With PBEsol, we obtain for ordered Ga0.125Al0.875N in Cm, no. 8 (under an applied pressure of 5 GPa) a maximum first-shell Al–neighbour separation r_max of 1.895 Å and a relative change in volume ΔV/V0 of -2.352 %.